Formula	Space group	Case	Method	Result
AgCuInGaTe4	I-4	-	r2SCAN+rVV10	field gradient Vzz (Ag) 1.84 ×10²¹ V/m²; field gradient's asymmetry (Ag) 0.00; field gradient Vzz (Cu) 0.35 ×10²¹ V/m²; field gradient's asymmetry (Cu) 0.00; quadrupole coupling size (Cu) 1.87 MHz; highest NQR line (Cu) 0.933 MHz
(100) Ca2Ni surface	Cmcm	film thickness 8.3 Å	SevenNet-l3i5 (machine-learned potential)	surface energy 0.49 J/m²
BaCu2GeS4	P3_121	H(i) center	HSE06	transition level above valence band (+1/-1) 1.12 eV; transition level below conduction band (+1/-1) 1.27 eV
InO4Pd2	C2/c	-	PBEsol+DMFT	largest lasting moment of a d shell in the paramagnet 0.036 μB; largest instantaneous moment of a d shell 1.030 μB